Calculated properties

monoclinic LaRhBi₂ (No. 15)
functional: r2SCAN+rVV10
ε1 at 633 nm: 3.2
absorptive part ε2 of the complex permittivity for 633 nm light: 18

hexagonal Sc₃Ni₂CuAl₃ (No. 189)
functional: DFT (r2SCAN)
ε1 at 633 nm: 1.3
absorptive part ε2 of the complex permittivity for 633 nm light: 25